First-principles data

crystal; symmetry; theory; result
Co₆Ge₄MgSi₂; P6̄m2; r²SCAN; conventional cell volume (13 atoms) 160.9 Å³
Cu₂LaV₂; R3̄m; r²SCAN; "volume of the conventional unit cell (hexagonal axes, 120 atoms) 2156 Å³; volume per atom 17.97 Å³"
hexagonal-diamond Ge; P63/mmc; GGA-PBEsol; cell volume (4 atoms) 91.81 Å³
ordered ZnGe₀.₅Si₀.₅P₂; I4̄; HSE; "cell volume 313.4 Å³; number of atoms in the cell 16; volume per atom 19.59 Å³"
GaSbTe₂; R3̄m; r2SCAN+rVV10; "conventional cell volume (hexagonal axes) 345.6 Å³; number of atoms in the cell 12"
Au₂Ti; I4/mmm; OFR2; "unit-cell volume 99.42 Å³; number of formula units Z 2"
BaNNa; I4mm; AM05; "unit cell volume 124.4 Å³; number of formula units Z 2; volume per atom 20.73 Å³"
Sr4TaP; P4/nmm; r²SCAN; "unit cell volume (Z = 10) 2560 Å³; volume per atom 42.67 Å³"
Al₂GeO₄; Ama2; r²SCAN; "unit-cell volume 385.0 Å³; number of formula units Z 4"
HoNbO₆Ra₂; Fm3̄m; r²SCAN; "cell volume 618.4 Å³; number of formula units Z 4"
ordered LaGaTe₁.₅Se₀.₅; Pm; PET-OMat-S (machine-learned potential); unit-cell volume (8 atoms) 228.3 Å³
PbSnSe2; Amm2; rev-vdW-DF2; "unit cell volume 221.8 Å³; number of formula units Z 2"